At the r2SCAN level, a neutral missing Ni atom (next to 3 As and 2 O) in NiAsO2 (P1) (32 atoms per supercell, pure elements as reference) (remark: not the ground state) shows a formation energy of 1.03 eV.
According to r2SCAN+rVV10, K2NiF4-type Ba2ZrS4 (001) on a hexagonal CdS (11-20) substrate has an ideal work of separation of 0.89 J m-2, a shortest film–substrate distance of 2.63 angstrom and an interface dipole Δ of -2.09 eV.
At the PET-MAD-S 1.6+D3(BJ) (machine-learned potential) level, Cu2SiO3 (Cmc21) shows a minimum optical phonon frequency ω_min at the Γ point (imaginary modes negative) of 60.08 cm-1.
Experimentally, TiN (Fm-3m) has a longitudinal speed of sound of 9.4 km/s (Brillouin scattering), a transverse speed of sound of 5.72 km/s (Brillouin scattering) and a Debye temperature of 650 K. At the revTPSS level, TiN shows a compressional wave velocity v_p of 10.1 km/s, a S-wave velocity V_S of 6.03 km/s and a Debye temperature T_D of 935 K.
According to r2SCAN, Cd3(BO3)2 (P-1) has a mean Bader charge on cadmium atoms of 1.37 e, a mean Bader charge on boron atoms of 2.40 e and a mean Bader charge on oxygen atoms of -1.49 e.
At the r2SCAN+D3(BJ)-ATM level, neutral interstitial F in Sn2GeSiO8 (Imm2) (36 atoms per supercell) shows a total spin moment m_s of the cell of 1 Bohr magnetons and a largest single-site spin moment (m_max) of 0.552 Bohr magnetons.
According to WC, TiV2NbO8 (P2/m) (at p = 7.5 GPa) has a net spin moment of 0.25 μB/atom.
According to r2SCAN, YCuP2 (P4/nmm) has an intraband plasma frequency of 5.26 eV, a root-mean-square Fermi velocity of 9.86 ×10⁵ m/s, a product of electrical resistivity ρ and carrier mean free path λ of 19.3 ×10⁻¹⁶ Ω m², a minimum plasma frequency of 1.20 eV, a Drude plasma energy (maximum over directions) of 6.38 eV and a product of resistivity and electron mean free path along the most favourable axis of 13.1 ×10⁻¹⁶ Ω m².